Computed values

DFT-r2SCAN gives TlZn8Co15S32 (C2/m) (no spin) a calculated density of 4.86 g/cm^3 and an E<sub>coh</sub> per atom of 3.81 eV atom⁻¹. r2SCAN+rVV10 predicts that K<sub>7</sub>Tl<sub>3</sub>Hg<sub>9</sub>MoS<sub>20</sub> (C2, #5) has a calculated density of 5.24 g/cm^3, a ΔE vs. competing phases of 38 meV atom⁻¹ and an E<sub>coh</sub> per atom of 2.82 eV atom⁻¹. r2SCAN+rVV10 predicts that TiO(NO3)2 (I-4) has a calculated density of 2.01 g/cm^3, a ΔE vs. competing phases of 58 meV atom⁻¹ and an E<sub>coh</sub> per atom of 4.58 eV atom⁻¹. DFT-r2SCAN gives Pr2ZnGe4 (Pnma) a calculated density of 6.90 g/cm^3, a ΔE vs. competing phases of 14 meV atom⁻¹ and a DOS at the Fermi level of 0.25 per eV per atom. DFT-r2SCAN gives W<sub>3</sub>Ni<sub>4</sub>Pt<sub>2</sub> (Cmcm, #63) a calculated density of 16.41 g/cm^3, a ΔE vs. competing phases of 26 meV atom⁻¹, an E<sub>coh</sub> per atom of 6.14 eV atom⁻¹ and a DOS at the Fermi level of 0.43 per eV per atom. DFT-HSE06 gives Ca<sub>7</sub>BeV<sub>4</sub>O<sub>12</sub> (P3m1, #156) a calculated density of 3.90 g/cm^3 and a ΔE vs. competing phases of 110 meV atom⁻¹. DFT-r2SCAN gives TaVGe<sub>2</sub> (P2<sub>1</sub>/m, #11) a calculated density of 9.94 g/cm^3, a ΔE vs. competing phases of 247 meV atom⁻¹, an E<sub>coh</sub> per atom of 5.20 eV atom⁻¹ and a DOS at the Fermi level of 0.55 per eV per atom. r2SCAN+rVV10 gives Zn2Be8PoTe9 (Cm) a calculated density of 5.46 g/cm^3, a ΔE vs. competing phases of 22 meV atom⁻¹ and an E<sub>coh</sub> per atom of 3.40 eV atom⁻¹. DFT-r2SCAN predicts that Ca<sub>4</sub>AuSb<sub>3</sub> (C2/c, #15) has a calculated density of 4.63 g/cm^3, a ΔE vs. competing phases of 50 meV atom⁻¹ and an E<sub>coh</sub> per atom of 3.49 eV atom⁻¹. r2SCAN+rVV10 gives amorphous Hf<sub>0.3</sub>Nb<sub>0.27</sub>Ti<sub>0.23</sub>La<sub>0.2</sub>O<sub>2.035</sub> (remark: a learned potential made the glass) a mass density (ρ) of 6.156 g/cm^3, a modulus of elasticity in tension of 89.5 GPa, an avg. CN of cations of 6.27, a bond length averaged over all bonds of 2.137 angstrom and a formation energy of -3.41 eV atom⁻¹. DFT-r2SCAN predicts that amorphous Hf<sub>11</sub>Mo<sub>5</sub>Ni<sub>84</sub> (remark: a learned potential made the glass) has a mass density (ρ) of 10.289 g/cm^3 and a formation energy of -0.086 eV atom⁻¹. DFT-r2SCAN gives LiPt<sub>2</sub>Be<sub>2</sub> (I4/mmm, #139) a calculated density of 9.94 g/cm^3, a ΔE vs. competing phases of 246 meV atom⁻¹, an E<sub>coh</sub> per atom of 4.62 eV atom⁻¹ and a DOS at the Fermi level of 0.26 per eV per atom. r2SCAN+rVV10 predicts that Zr<sub>5</sub>Al<sub>4</sub> (P6<sub>3</sub>/mcm, #193) has a calculated density of 5.27 g/cm^3, a ΔE vs. competing phases of 65 meV atom⁻¹, an E<sub>coh</sub> per atom of 5.43 eV atom⁻¹ and a DOS at the Fermi level of 0.67 per eV per atom. r2SCAN+rVV10 gives amorphous In<sub>11</sub>Te<sub>89</sub> (remark: a learned potential made the glass) a mass density (ρ) of 5.73 g/cm^3. r2SCAN+rVV10 predicts that KMgAs (P4/nmm, #129) has a calculated density of 2.91 g/cm^3, a ΔE vs. competing phases of -125 meV atom⁻¹ and an E<sub>coh</sub> per atom of 2.79 eV atom⁻¹. DFT-r2SCAN gives Ba24Sr7MnO32 (R3m) a calculated density of 5.69 g/cm^3, a ΔE vs. competing phases of 49 meV atom⁻¹ and an E<sub>coh</sub> per atom of 5.17 eV atom⁻¹. DFT-r2SCAN gives BaBi<sub>3</sub> (Pm-3m, #221) a calculated density of 9.31 g/cm^3, a ΔE vs. competing phases of 74 meV atom⁻¹, an E<sub>coh</sub> per atom of 2.75 eV atom⁻¹ and a DOS at the Fermi level of 0.52 per eV per atom. r2SCAN+rVV10 gives amorphous Si<sub>0.76</sub>Al<sub>0.24</sub>O<sub>x</sub>N<sub>y</sub> (N/(N+O) = 0.16) (remark: a learned potential made the glass) a mass density (ρ) of 2.614 g/cm^3, a modulus of elasticity in tension of 103.987 GPa, an avg. CN of cations of 4.032, a bond length averaged over all bonds of 1.682 angstrom and a formation energy of -2.635 eV atom⁻¹. DFT-r2SCAN gives Y<sub>2</sub>Ti<sub>2</sub>Ge<sub>2</sub>N (I4/mmm, #139) a calculated density of 5.62 g/cm^3 and a bulk modulus under hydrostatic loading of 105 GPa. r2SCAN+rVV10 predicts that ordered Hg<sub>0.5</sub>Zn<sub>0.5</sub>SiAs<sub>2</sub> (I-4, #82) has a calculated density of 5.75 g/cm^3, a ΔE vs. competing phases of 28 meV atom⁻¹ and an E<sub>coh</sub> per atom of 3.18 eV atom⁻¹. DFT (LDA) predicts that CaLaAlO4 (I4mm) has a calculated density of 5.53 g/cm^3 and a ΔE vs. competing phases of 37 meV atom⁻¹. DFT-r2SCAN predicts that TaPt<sub>5</sub>Be (P4/mmm, #123) has a calculated density of 18.72 g/cm^3, a ΔE vs. competing phases of -25 meV atom⁻¹, an E<sub>coh</sub> per atom of 6.46 eV atom⁻¹ and a DOS at the Fermi level of 0.34 per eV per atom. r2SCAN+rVV10 gives Ba<sub>2</sub>YSb<sub>3</sub>Te<sub>8</sub> (P2<sub>1</sub>/m, #11) a calculated density of 5.85 g/cm^3, a ΔE vs. competing phases of 19 meV atom⁻¹ and an E<sub>coh</sub> per atom of 3.61 eV atom⁻¹. a learned potential gives amorphous As<sub>42</sub>Ga<sub>8</sub>Se<sub>39.5</sub>Te<sub>10.5</sub> a mass density (ρ) of 4.582 g/cm^3, an atomic number density ρ<sub>0</sub> of 33.799 atoms/nm³ and a MCN of 2.642.